NbTaAl2 intermetallic (I4/mmm) was studied in PBEsol, where its conventional cell volume equals 131.1 Å³ and its number of formula units Z equals 2.
Within r2SCAN+rVV10, baddeleyite-type NbON (P21/c) is found to have a conventional cell volume of 127.8 Å³ and a number of formula units Z of 4.
Ba2YPdO6 (Fm-3m) was studied in r²SCAN, where its conventional cell volume equals 581.6 Å³, its number of atoms in the cell equals 40 and its volume per atom equals 14.54 Å³.
GaSiSe3 (P-31m) was studied in r2SCAN+rVV10, where its conventional cell volume equals 230.8 Å³ and its number of formula units Z equals 2.
InAlPAs (Pmm2) was studied in PBEsol, where its conventional cell volume equals 96.10 Å³, its number of atoms in the cell equals 4 and its volume per atom equals 24.03 Å³.
YAlBN3 (P3m1) was studied in AM05, where its conventional cell volume (Z = 1) equals 66.72 Å³.
Within PET-OMat-S (machine-learned potential), FePt2Mn intermetallic (P4/mmm) (remark: not the ground state) is found to have a conventional cell volume (4 atoms) of 51.71 Å³ and a volume per atom of 12.93 Å³.
Within MACE-MPA-0+D3(BJ) (machine-learned potential), Sn3SiO8 (Cmmm) is found to have a conventional cell volume of 267.0 Å³ and a number of formula units Z of 2.
Bi2SbTe3 (P-3m1) was studied in rev-vdW-DF2, where its conventional cell volume equals 409.3 Å³ and its number of atoms in the cell equals 12.
Within BEEF-vdW, Hf3NbPd8 (Immm) is found to have a conventional cell volume of 411.7 Å³ and a number of atoms in the cell of 24.
Y3Ir2Zn intermetallic (P4/mmm) was studied in r2SCAN+D3(BJ)-ATM, where its conventional cell volume (Z = 1) equals 123.2 Å³ and its volume per atom equals 20.53 Å³.
Within r²SCAN, CuAuAl2O4 (P-6m2) is found to have a conventional cell volume of 84.24 Å³ and a number of atoms in the cell of 8.
the silver platinum fluoride Ag2PtF8 (C2/m) was studied in r²SCAN, where its conventional cell volume equals 301.8 Å³ and its number of formula units Z equals 2.
Within LDA, Cr4CN3 (Cmmm) is found to have a conventional cell volume of 129.5 Å³ and a number of atoms in the cell of 16.
SnGeBi4Te8 (C2/m) was studied in rev-vdW-DF2, where its conventional cell volume equals 931.1 Å³ and its number of formula units Z equals 2.
the sodium indium gallium telluride Na2InGaTe4 (Pmm2) was studied in r²SCAN, where its conventional cell volume equals 288.7 Å³ and its number of atoms in the cell equals 8.
Within HSE06, NeSrTa2O6 (P4/mmm) is found to have a conventional cell volume of 124.2 Å³ and a number of atoms in the cell of 10.
the scandium hafnium tantalum carbide ScHf2TaC4 (R-3m) was studied in r²SCAN, where its conventional cell volume (hexagonal axes, Z = 3) equals 292.1 Å³ and its volume per atom equals 12.17 Å³.
cubic zinc hexafluorozirconate was studied in r²SCAN, where its conventional cell volume (Z = 4) equals 522.6 Å³.
Rb2KAlP2 (Ibam) was studied in r2SCAN+rVV10, where its conventional cell volume equals 713.3 Å³, its number of formula units Z equals 4 and its volume per atom equals 29.72 Å³.
Within r²SCAN, the barium rhodium oxide Ba3RhO5 (Immm) is found to have a conventional cell volume of 298.4 Å³ and a number of formula units Z of 2.
bismuth selenoiodide (BiSeI) (P-3m1) was studied in rev-vdW-DF2, where its conventional cell volume (6 atoms) equals 206.7 Å³ and its volume per atom equals 34.45 Å³.
Within r²SCAN, MgHg2Hf3Ti3Ag3 (Cmm2) is found to have a conventional cell volume of 459.1 Å³ and a number of atoms in the cell of 24.
Pb2Sn2MgCdTe6 (C2) was studied in PET-OMAD-S (machine-learned potential), where its conventional cell volume equals 727.3 Å³, its number of formula units Z equals 2 and its volume per atom equals 30.30 Å³.
Within PET-OMat-S (machine-learned potential), CuAgSn intermetallic (P4/nmm) is found to have a conventional cell volume (6 atoms) of 121.4 Å³.
Within r²SCAN, Ti4Rh3 intermetallic (R-3) is found to have a conventional cell volume (hexagonal axes, 42 atoms) of 622.4 Å³ and a volume per atom of 14.82 Å³.
AlGa3O4F4 (P-6m2) was studied in LDA, where its conventional cell volume equals 132.9 Å³ and its number of formula units Z equals 1.
hexagonal manganese arsenide was studied in PBE, where its conventional cell volume (4 atoms) equals 64.03 Å³.
Within r2SCAN+D3, tetragonal titanium beryllide is found to have a conventional cell volume (Z = 2) of 216.6 Å³ and a volume per atom of 8.330 Å³.
Within PET-MAD-S 1.6 (machine-learned potential), alpha-PbO2-type silica is found to have a conventional cell volume of 91.83 Å³ and a number of formula units Z of 4.
Within PET-OMAD-S (machine-learned potential), the gold bismuth selenide Au3BiSe4 (C2/m) is found to have a conventional cell volume of 357.1 Å³, a number of formula units Z of 2 and a volume per atom of 22.32 Å³.
Within PET-OMat-S (machine-learned potential), Co3Al4 intermetallic (C2/m) is found to have a conventional cell volume of 181.9 Å³ and a number of formula units Z of 2.